a CuBr(110)/SiGe(110) heterostructure, coincidence cell 2 was studied in HSE06 hybrid DFT (remark: this method missed its lab check), where its valence band discontinuity ΔEv (positive if higher in the film) equals -0.22 eV and its conduction band discontinuity ΔEc (positive if higher in the film) equals 0.93 eV.
Within r2SCAN+rVV10, Te3Y4Zn [#65] is found to have a 5p orbital population per Te atom (occupied states) of 4.5 and a barycentre of the filled part of the Te 5p band referenced to the Fermi energy of -4.09 eV.
Within r2SCAN+rVV10, Ba3I3N [#12] is found to have a ΔE_hull of 0.0 meV atom⁻¹, an E_coh per atom of 3.97 eV/atom, a density of 4.76 g/cm^3 and an energy of formation including the spin-orbit interaction of -1.696 eV/atom.
Mo6TaV [#123] was studied in r2SCAN meta-GGA, where its C11 equals 393 GPa, its C12 equals 218 GPa, its C13 equals 156 GPa, its C33 equals 457 GPa, its C44 equals 88.8 GPa and its C66 equals 152 GPa.
the a-Al0.9Zr0.1O0.94N0.4/4H-SiC interface was studied in dielectric-dependent PBE0 (remark: a learned potential made the glass), where its theoretical insulator band gap equals 5.30 eV.
Within r2SCAN meta-GGA, Li4GaAl3O8 [R-3m] is found to have an Al NQCC (absolute value) of 2.14 MHz and a highest ν_NQR(Al) of 0.634 MHz.
Within r2SCAN meta-GGA, V3Se4 [C2/m] (at 600 K) is found to have a lattice component of thermal conductivity (κl) of 3.6 W/(m K), a lattice contribution to thermal conductivity in the isotopically pure limit of 3.7 W/(m K), a lattice thermal conductivity of a polycrystal with 100 nm grains of 2.9 W/(m K), a thermal diffusivity due to phonons of 1.7 mm²/s, a CV of 2.10 MJ/(m³ K) and an anharmonic phonon linewidth as a percentage of phonon frequency (weighted by heat capacity) of 1.9.
Within HSE06 hybrid DFT, AuNiO2 [#194] is found to have a theoretical bandgap of 0.00 eV.
Ga2NiPt3Y2 [#156] was studied in r2SCAN meta-GGA, where its CIELAB lightness L* equals 79, its redness (a*) equals 0.00, its b* equals 9 and its CIE 1976 a,b chroma equals 9.
U2Pt2In [P4/mbm] was studied in rev-vdW-DF2+SOC (remark: not the ground state), where its average DOS within approximately ±0.2 eV of the Fermi level equals 2.175 states/eV per atom, its maximum local spin moment equals 1.253 μB and its highest atom-resolved orbital moment mL in absolute value equals 1.762 μB.
Within r2SCAN+rVV10, F5MoO2 [#71] is found to have a net magnetization of 0.29 T.
Within HSE06 hybrid DFT, BaMoS3 [Pm-3m] is found to have an average DOS within approximately ±0.2 eV of the Fermi level of 0.433 states/eV per atom.
Within r2SCAN meta-GGA, Ag2LaPd [#63] is found to have an ε2^inter(0.5 eV) of 48, an ε2^inter(0.75 eV) of 38, an ε2^inter(1 eV) of 33, an ε2^inter(1.25 eV) of 26, an ε2^inter(1.5 eV) of 22 and an ε2^inter(2 eV) of 13.
HK [#225] was studied in PET-OMat-S (machine-learned potential), where its Hill-averaged shear modulus GH equals 10.41 GPa, its polycrystalline Young's modulus (Hill) equals 24.79 GPa, its C11 equals 28.06 GPa, its C12 equals 6.05 GPa, its C44 equals 10.02 GPa and its Poisson's ratio (Voigt–Reuss–Hill average) equals 0.191.
Within r2SCAN meta-GGA, Ga2SiSnSr3 [#44] is found to have an electric field gradient Vzz at Sn of -7.90 ×10²¹ V/m², a η of the EFG at Sn of 0.43, an electric field gradient Vzz at Si of 2.20 ×10²¹ V/m² and a η of the EFG at Si of 0.83.
Within HSE06+SOC, p-type transport in Cs2In3 [#139] is found to have a maximum S²σ/τ at 300 K of 5.8 ×10¹⁰ W/(m K² s), a maximum S²σ/τ at 600 K of 11 ×10¹⁰ W/(m K² s) and a maximum S²σ/τ at 900 K of 17 ×10¹⁰ W/(m K² s).
Within r2SCAN meta-GGA, Ag10LaZn2 [#69] is found to have a B0 of 93 GPa.
Within SevenNet-l3i5 (machine-learned potential), Al4CuGdGe2 [#166] is found to have a C44 of 23.39 GPa, a Poisson's ratio (Voigt–Reuss–Hill average) of 0.370, a longitudinal acoustic velocity (polycrystalline average) of 4.771 km s⁻¹, a polycrystalline shear wave velocity of 2.166 km s⁻¹ and an elastic Debye temperature θD of 271.1 K.
Within HSE06 hybrid DFT, U4Te3O4 [I4/mmm] is found to have a total magnetic moment per atom of 0.91 μB/atom.
Ag2SnF7 [C2/c] was studied in r2SCAN meta-GGA, where its theoretical bandgap equals 0.37 eV.
Within r2SCAN+rVV10, CdCl6LaRb [#163] is found to have a ΔE_hull of 87 meV atom⁻¹, an E_coh per atom of 3.79 eV/atom and a density of 3.08 g/cm^3.
Heusler AlRu2Ta [#225] was studied in r2SCAN meta-GGA, where its formation energy equals -0.83 eV/atom.
Within r2SCAN meta-GGA, LaOS [#64] (temp. 600 K) is found to have a frequency at 50% cumulative lattice thermal conductivity of 61 cm-1 and a frequency at 90% cumulative lattice thermal conductivity of 303 cm-1.
Within r2SCAN+SOC, SrCaSn [Pnma] (remark: The undoped crystal's own electrons and holes change the coefficient by 10 μV/K or more up to 10¹⁸ per cm³ at 600 K and up to 10¹⁹ at 900 K, and the second set's often at heavier doping and lower temperature too. Those values, of which some even have their sign reversed, hang on the gap, and on giving electrons and holes the same relaxation time. r2SCAN usually makes a gap too narrow. HSE06 gives these bands a gap of 0.64 eV) is found to have a 300 K thermoelectric power (TEP) without doping of -390 μV/K, a 600 K thermoelectric power (TEP) without doping of -270 μV/K and a 900 K thermoelectric power (TEP) without doping of -230 μV/K.
AcBaN4Tc [#11] was studied in r2SCAN+SOC, where its valence-band spin splitting equals 0.00 meV, its k-linear spin-splitting coefficient of the valence band equals 0.00 eV Å, its energy separation of the spin-split conduction bands equals 0.00 meV and its spin-splitting coefficient αCB equals 0.00 eV Å.
Within HSE06 hybrid DFT, Cl on C's site next to interstitial O in 4H-SiC [P63mc] is found to have a pairing energy (Cl_C³⁺ + O_i⁰ ⇌ (Cl_C-O_i)³⁺, isolated defects minus complex) of 0.27 eV, a pairing energy (Cl_C⁺ + O_i⁰ ⇌ (Cl_C-O_i)⁺, isolated defects minus complex) of 3.18 eV, a pairing energy (Cl_C⁰ + O_i⁰ ⇌ (Cl_C-O_i)⁰, isolated defects minus complex) of 3.04 eV and a pairing energy (Cl_C⁺ + O_i²⁻ ⇌ (Cl_C-O_i)⁻, isolated defects minus complex) of 2.46 eV.
Hf3In4Mg [#53] was studied in r2SCAN meta-GGA, where its Bader volume averaged over Mg sites equals 6.9 Å³, its Bader volume averaged over Hf sites equals 19.4 Å³ and its Bader volume averaged over In sites equals 26.7 Å³.
Within HSE06 hybrid DFT, Eu2MnO7Sb [#74] is found to have a theoretical bandgap of 0.79 eV.
C4H5NO4S [#2] (biaxially strained by +4.5% in the (001) plane, cell otherwise fixed) was studied in rVV10, where its strain energy equals 3.313 meV atom⁻¹ and its mean biaxial stress (tension positive) equals 0.980 GPa.
Holes in NbSiAs [P4/nmm] was studied in r2SCAN+SOC (remark: The undoped crystal's own electrons and holes change the coefficient by 10 μV/K or more up to 10²¹ per cm³ at 300 K, up to 10²¹ at 600 K and up to 10²¹ at 900 K, and the second set's often at heavier doping and lower temperature too. Those values, of which some even have their sign reversed, hang on the overlap, and on giving electrons and holes the same relaxation time. r2SCAN can close a real gap. HSE06 gives these bands no gap), where its Seebeck coefficient S at T = 300 K and doping concentration 1e+18 cm⁻³ equals 4 μV/K, its Seebeck coefficient S at T = 300 K and doping concentration 1e+19 cm⁻³ equals 4 μV/K, its Seebeck coefficient S at T = 300 K and doping concentration 1e+20 cm⁻³ equals 8 μV/K and its Seebeck coefficient S at T = 300 K and doping concentration 1e+21 cm⁻³ equals 17 μV/K.
La3Pd2Rh7 [#166] was studied in r2SCAN meta-GGA, where its theoretical bandgap equals 0.00 eV.
Within HSE06, on the structure from r2SCAN+U, F5MgMn [#15] is found to have an optical dielectric constant of 2.25.